Computed values

* Ca₉In₄ in I4/m: r²SCAN log moment slope with log volume -0.25, hydrostatic bulk modulus 28.2 GPa
* CoPd5 in R32, -3% biaxial strain in the (0001) plane: SevenNet-0 (machine-learned potential) energy relative to the unstrained cell 26.95 meV/atom, mean in-plane stress, positive in tension -10.49 GPa